According to PBE+D3, 6H-perovskite Ba3MgSb2O9 has a unit-cell volume of 432.0 Å³, a number of formula units Z of 2 and a volume per atom of 14.40 Å³. According to HISS, CdPb3S2Se2 [Pmm2, orthorhombic] has a volume of the unit cell of 209.7 Å³, a number of formula units Z of 1 and a volume per atom of 26.21 Å³. According to r2SCAN+D4, α-mercury(II) sulfide has a unit cell volume of 146.3 Å³ and a number of atoms in the cell of 6. According to DFT (PBEsol), RbCsMg2F6 [P4/mmm, tetragonal] has a conventional cell volume (10 atoms) of 139.4 Å³ and a volume per atom of 13.94 Å³. At the r2SCAN+SOC level, TiNb4 [C2/m, monoclinic] shows a cell volume V (10 atoms) of 178.2 Å³. At the DFT (PBEsol) level, CaInN [P4/nmm, tetragonal] shows a unit cell volume of 107.3 Å³ and a number of formula units Z of 2. According to DFT (r2SCAN), delafossite copper tantalum nitride has a cell volume V (hexagonal axes) of 148.4 Å³ and a number of atoms in the cell of 12. At the MACE-MPA-0+D3(BJ) (machine-learned potential) level, W3MoTeSe7 [Pm, monoclinic] shows a conventional cell volume (12 atoms) of 253.7 Å³ and a volume per atom of 21.14 Å³. According to DFT (PBEsol), TiCoGe [P63/mmc, hexagonal] has a volume of the conventional unit cell of 77.88 Å³ and a number of atoms in the cell of 6. At the hybrid DFT (HSE06) level, Na2GeClBr3 [Immm] shows a volume of the conventional unit cell of 433.1 Å³ and a number of atoms in the cell of 14. At the hybrid DFT (HSE06) level, SbIn3S4Te2 [Cm, monoclinic] shows a cell volume (20 atoms) of 662.7 Å³. According to DFT (r2SCAN), In4Ga3As7 [R3m] has a conventional cell volume (hexagonal axes, Z = 3) of 1093 Å³.